Calculated properties

formula; functional; remark; valence offset (film less substrate) [eV]; conduction offset (film less substrate) [eV]
film of tetragonal ZnSnP₂(101) on tetragonal ZnGeAs₂(101), lattice match 3; r2SCAN+rVV10 with dielectric-dependent hybrid r2SCAN band edges; not checked against measurements; -0.43; 0.37
film of cubic CsCl(110) on monoclinic Ca₃WO₆(101̄); r2SCAN+rVV10 with HSE06 band edges; -; -0.771; 1.20